First-principles data

We ran DFT (PBEsol) on Sr2Ni3AuZn4 intermetallic (space group Amm2) (remark: doubtful) and found that its mixing enthalpy with respect to I4/mmm SrAu2Zn2 and I4/mmm SrNi2Zn2 is -2.369 meV/atom.